{"compound": "K₂HSCl", "space_group": "P2₁/m", "method": "DFT-PBEsol", "Hill shear modulus [GPa]": 6.47, "aggregate Young's modulus Y (VRH) [GPa]": 17.13, "VRH Poisson's ratio": 0.324, "speed of sound (longitudinal, polycrystalline) [km/s]": 3.624, "speed of sound (shear waves, polycrystal) [km/s]": 1.848}
{"compound": "TiNbCoNiCu₂", "space_group": "P-3m1", "system": "2 + 2 superlattice", "method": "MACE-MPA-0 (machine-learned potential)", "Hill shear modulus [GPa]": 46.50, "aggregate Young's modulus Y (VRH) [GPa]": 127.4, "elastic stiffness constant C11 [GPa]": 267.3, "elastic stiffness constant C12 [GPa]": 138.0, "elastic stiffness constant C13 [GPa]": 92.74, "elastic stiffness constant C33 [GPa]": 285.7}